With GFN1-xTB (tight binding), we obtain for Ga3Al4P4As3 (space group R3m, No. 160) a cell volume V (hexagonal axes, Z = 3) of 925.9 Å³.
Calculations on EuGdAuTe3 (space group P21/m, No. 11) with r2SCAN+rVV10 yield a cell volume V of 363.1 Å³, a number of formula units Z of 2 and a volume per atom of 30.26 Å³.
Calculations on TiRuFeGe (space group F-43m, No. 216) with rev-vdW-DF2 yield a cell volume V (16 atoms) of 207.2 Å³.
Calculations on TaNb3Ni8Cu4 (space group Fmm2, No. 42) with PET-OMat-S (machine-learned potential) yield a cell volume V of 812.3 Å³ and a number of formula units Z of 4.
Calculations on PdSe (space group P42/mbc, No. 135) with BEEF-vdW yield a cell volume V (Z = 24) of 1015 Å³.
With HSE06+D3(BJ), we obtain for β-V2O5 (space group P21/m, No. 11) a cell volume V (Z = 2) of 155.8 Å³ and a volume per atom of 11.13 Å³.
With DFT (PBEsol), we obtain for InAlPSb (space group Pmm2, No. 25) a cell volume V of 107.9 Å³ and a number of atoms in the cell of 4.
Calculations on NaAg3ZrTe4 (space group P-43m, No. 215) with r2SCAN+rVV10 yield a cell volume V (9 atoms) of 287.4 Å³.
Calculations on Ba7Ca8Cu(O2)16 (space group P1, No. 1) with PBE0 yield a cell volume V (Z = 1) of 700.8 Å³.
Calculations on La2Y3 (space group R-3m, No. 166) with DFT (r2SCAN) yield a cell volume V (hexagonal axes) of 526.5 Å³, a number of atoms in the cell of 15 and a volume per atom of 35.10 Å³.
With r2SCAN+rVV10, we obtain for BeB2O4 (space group C2/c, No. 15) a cell volume V of 255.6 Å³ and a number of atoms in the cell of 28.
With PET-OMAD-S (machine-learned potential), we obtain for SrMgAg2Ga2 (space group P-3m1, No. 164) a cell volume V of 127.6 Å³ and a number of formula units Z of 1.